- Zr8Bi [I4/mmm]: r2SCAN meta-GGA density of states at the Fermi level with spin-orbit coupling 1.10 per eV per atom
- chalcopyrite-type CuPN2, Se(N), site fraction 1/20: DFT (PBEsol) (remark: doubtful) computed widest gap in the density of states around EF 0.527 eV
- Co2CrTe6 [R3]: r2SCAN meta-GGA slope of ln(magnetic moment) vs. ln(volume) 3.32, bulk modulus under hydrostatic loading 57.1 GPa
- film of cubic Pd (111) on tetragonal CoPt (101): r2SCAN+rVV10 W_sep 4.04 J m-2, shortest nearest-neighbour distance across the interface 2.65 Å, Φ(Pd) − Φ(CoPt) 0.291 eV
- Ta5RhIr4 [P4/mmm]: r2SCAN meta-GGA (remark: metallic, and in good metals electrons carry most of the heat) B/G 2.63, compressional wave velocity 4.82 km/s, shear-wave speed cs 2.42 km/s, average speed of sound 2.71 km/s, θ_Debye 322 K, minimum lattice thermal conductivity 0.85 W/(m·K)
- CsMo3Te3 [P63/m, hexagonal]: r2SCAN+rVV10 R(450 nm) 41 %, R(550 nm) 39 %, R(633 nm) 36 %, R(650 nm) 36 %
- ordered Hf0.5Ti0.5Ru [P4/mmm, tetragonal]: r2SCAN meta-GGA 5d-projected electron count per Hf site in the occupied bands 2.9, Hf 5d-band center vs. EF (occupied states) -3.15 eV, 3d-projected electron count per Ti site in the occupied bands 2.7, Ti 3d-band center vs. EF (occupied states) -2.73 eV, 4d-projected electron count per Ru site in the occupied bands 7.4, Ru 4d-band center vs. EF (occupied states) -2.98 eV
- Hf6CoAl2 [P-62m, hexagonal]: r2SCAN meta-GGA resistivity × MFP, worst axis 28.8 ×10⁻¹⁶ Ω m²
- Ca2Pt2InSn3 [Cm, monoclinic]: r2SCAN meta-GGA CIELAB lightness L* 78, a* -1, colour coordinate b* -1, CIELAB chroma C* 1
- BeZnSn2As4 [I-4, tetragonal], Ti(Sn): the study of a defect (r2SCAN, against HSE06's band edges) defect formation energy E_f (EF at midgap, most favorable chemical potentials) 1.10 eV, defect formation energy E_f (most stable site, EF at mid-gap, growth conditions favoring the defect) 1.10 eV
- Ag2SnSb [P21/m], neutral Ag-on-Sn antisite, 32-atom cell, from the pure elements: DFT-LDA (remark: doubtful: it includes the strain energy of another functional's geometry) E_form 0.49 eV
- LaSc2NC2 [P-3m1, trigonal], using the LaSc2NO2 cell parameters: r2SCAN meta-GGA lowest zone-center optical phonon frequency (negative if imaginary) 106.5 cm^-1